Simulation summary

## MgCd3S2TeSe (space group Pm)
HSE results
theoretical bandgap energy: 1.55 eV

## GaS2(10-1) surface (space group P-1), terminated by S over Ga, from the bulk band edges
r²SCAN+rVV10 results
E_vac − E_VBM: 5.97 eV